Within r²SCAN, La3Co2Ga4 (C2/m) is found to have a formation energy per atom of -0.48 eV/atom.